DFT results

Within PET-OMat-S (machine-learned potential), Lu2CuGa8 (space group P4/mmm) is found to have a unit-cell volume (Z = 1) of 201.5 Å³.

PdSeS (space group Pca2_1) was studied in r2SCAN+rVV10, where its unit-cell volume (12 atoms) equals 246.1 Å³.

Within HSE06, Hg3SSe2 (space group C2/c) is found to have a unit-cell volume of 728.4 Å³ and a number of atoms in the cell of 24.

ZrWN2 (space group P-6m2) was studied in PBE, where its unit-cell volume (4 atoms) equals 51.67 Å³.

Within HSE06, CuAgSn (space group R-3m) is found to have a unit-cell volume (hexagonal axes) of 352.9 Å³ and a number of atoms in the cell of 18.

Y5Se6S2 (space group P4_332) was studied in r2SCAN, where its unit-cell volume equals 1523 Å³ and its number of atoms in the cell equals 52.

RbTlW2O8 (space group P-3m1) was studied in HSE06, where its unit-cell volume equals 241.2 Å³, its number of atoms in the cell equals 12 and its volume per atom equals 20.10 Å³.

Sn3Si7 (space group I-4m2) was studied in GFN1-xTB (tight binding), where its unit-cell volume equals 499.1 Å³ and its number of formula units Z equals 2.

cubic GeTe (space group Fm-3m) was studied in rev-vdW-DF2, where its unit-cell volume equals 216.0 Å³, its number of atoms in the cell equals 8 and its volume per atom equals 27.00 Å³.

Li2TlPBr6 (space group R-3) was studied in GAM, where its unit-cell volume (hexagonal axes, 30 atoms) equals 969.0 Å³.

Within r2SCAN, B6As5N (space group P31m) is found to have a unit-cell volume of 146.1 Å³, a number of formula units Z of 1 and a volume per atom of 12.17 Å³.

Tl3SbTe3 (space group R3m) was studied in HSEsol, where its unit-cell volume (hexagonal axes) equals 733.1 Å³, its number of atoms in the cell equals 21 and its volume per atom equals 34.91 Å³.

Cs2CoI4 (space group Pnma) was studied in r2SCAN, where its unit-cell volume (28 atoms) equals 1321 Å³.

Within SevenNet-l3i5+D3(BJ) (machine-learned potential), CsTaOI3Br (space group P1) is found to have a unit-cell volume of 233.9 Å³ and a number of formula units Z of 1.

Within r2SCAN+rVV10, C9H11N3S2 (space group P-1) is found to have a unit-cell volume of 501.5 Å³ and a number of formula units Z of 2.

CoMn (space group Pm-3m) was studied in r2SCAN+rVV10, where its unit-cell volume (Z = 1) equals 22.72 Å³ and its volume per atom equals 11.36 Å³.

Within SevenNet-l3i5 (machine-learned potential), CrMo2Co6Zn3 (space group Cmmm) is found to have a unit-cell volume of 293.3 Å³ and a number of formula units Z of 2.

HoTm2YN4 (space group P2/m) was studied in r2SCAN, where its unit-cell volume equals 112.6 Å³, its number of atoms in the cell equals 8 and its volume per atom equals 14.07 Å³.

Within r2SCAN, Lu2TlC (space group P6_3/mmc) is found to have a unit-cell volume of 167.9 Å³ and a number of formula units Z of 2.

GaAl2P3 (space group I-4m2) was studied in r2SCAN+D3(BJ), where its unit-cell volume (12 atoms) equals 244.0 Å³ and its volume per atom equals 20.33 Å³.

Within r2SCAN, NaKTe (space group P-62m) is found to have a unit-cell volume (9 atoms) of 330.8 Å³.

Sc3Rh2Cu (space group P4/mmm) was studied in r2SCAN, where its unit-cell volume (6 atoms) equals 100.2 Å³ and its volume per atom equals 16.70 Å³.

Within PBEsol, MgZnSSe (space group P3m1) is found to have a unit-cell volume (4 atoms) of 89.88 Å³.

LaPbSOCl (space group Pm) was studied in r2SCAN, where its unit-cell volume (10 atoms) equals 262.5 Å³ and its volume per atom equals 26.25 Å³.